[r2SCAN+rVV10] Sr₃Sn₂O₇(100) (Cmcm) covered by TiN(100) (Fm-3m): d_min (film–substrate) = 1.96 Å, interface dipole = 1.83 eV